DFT results

With PET-MAD-S 1.6 (machine-learned potential), we obtain for IrTa4 [I4/m] a cell volume V (Z = 2) of 171.3 Å³.

Calculations on MoP2Ti [P-3m1] with PBEsol yield a cell volume V of 57.34 Å³, a number of formula units Z of 1 and a volume per atom of 14.33 Å³.

With r²SCAN+rVV10, we obtain for Ca2Ge2PtZn [P-6m2] a cell volume V (Z = 1) of 129.5 Å³.

With PBE+D3(BJ), we obtain for MoWS4 [Cm] a cell volume V of 207.3 Å³, a number of formula units Z of 2 and a volume per atom of 17.28 Å³.

Calculations on Fe2Si4Y3 [Amm2] with r2SCAN yield a cell volume V (Z = 2) of 330.7 Å³.

With PBEsol+D3(BJ), we obtain for LiICl2 [R-3m] a cell volume V (hexagonal axes, Z = 3) of 345.1 Å³.

With LDA, we obtain for antiperovskite CInY3 a cell volume V of 111.7 Å³ and a number of atoms in the cell of 5.

Calculations on AsCsZn [P6_3/mmc] with r2SCAN yield a cell volume V (6 atoms) of 184.5 Å³.

Calculations on NiSn3Sr [I4mm] with r2SCAN yield a cell volume V (10 atoms) of 245.3 Å³.

Calculations on Cr2K3LiO8 [P-3m1] with PBEsol yield a cell volume V of 204.3 Å³ and a number of formula units Z of 1.

With r²SCAN+U, we obtain for Fe4In2O9 [R-3c] a cell volume V (hexagonal axes) of 1027 Å³ and a number of atoms in the cell of 90.

With r2SCAN, we obtain for NdPt3Si2 [Imma] a cell volume V (24 atoms) of 415.4 Å³.

Calculations on Li2Se3Si [Cmc2_1] with r2SCAN yield a cell volume V of 553.2 Å³ and a number of atoms in the cell of 24.

With r²SCAN+U+rVV10, we obtain for Cl12Mg5V [C2/m] a cell volume V (Z = 2) of 793.4 Å³.

With PBE, we obtain for NbY [Pm-3m] a cell volume V (2 atoms) of 46.93 Å³.

Calculations on Hf2V2C3N [Pmmm] with PET-OMAD-S (machine-learned potential) yield a cell volume V of 84.35 Å³, a number of atoms in the cell of 8 and a volume per atom of 10.54 Å³.

With PET-OMAD-S (machine-learned potential), we obtain for GePt2SiTi2 [P-4m2] a cell volume V of 101.6 Å³ and a number of formula units Z of 1.

With r²SCAN+D4, we obtain for CdK2Te4Th [P2/m] a cell volume V of 288.7 Å³ and a number of formula units Z of 1.

Calculations on LiSr3NH4 [I4/mcm] with r2SCAN yield a cell volume V of 541.1 Å³ and a number of atoms in the cell of 36.

Calculations on In4Bi [P-3m1] with OFR2 yield a cell volume V of 134.9 Å³, a number of atoms in the cell of 5 and a volume per atom of 26.97 Å³.

With PET-MAD-S 1.6 (machine-learned potential), we obtain for FLi2NaTe [P4/mmm] a cell volume V (Z = 1) of 83.89 Å³ and a volume per atom of 16.78 Å³.

With PET-OMat-S (machine-learned potential), we obtain for In2MnZrTe4 [I-42m] a cell volume V of 523.0 Å³, a number of formula units Z of 2 and a volume per atom of 32.69 Å³.

Calculations on AgO8S2Sc [C2/m] with PBEsol yield a cell volume V of 341.5 Å³, a number of formula units Z of 2 and a volume per atom of 14.23 Å³.

With r2SCAN, we obtain for Co2NbTi3 [P4/mmm] a cell volume V (Z = 1) of 88.68 Å³.